Formula & Symmetry & Theory & Bulk modulus [GPa] \\
\hline
Cu$_2$SnO$_3$ & Imm2 & r2SCAN & 53 \\
WMoO$_6$ & R3m & r2SCAN & 138 \\